Computed values

r2SCAN predicts that Zr2Rh4In3 (C2/m, #12) has an average interband ε₂ between 800 and 2500 nm of 25.
r2SCAN predicts that RuPt2Sn4 (R-3m, #166) has an average interband ε₂ between 800 and 2500 nm of 29.
r2SCAN predicts that Pd5AgSi (P4/mmm, #123) has an average interband ε₂ between 800 and 2500 nm of 33.
r2SCAN gives DyPtGe (Pnma, #62) an average interband ε₂ between 800 and 2500 nm of 20.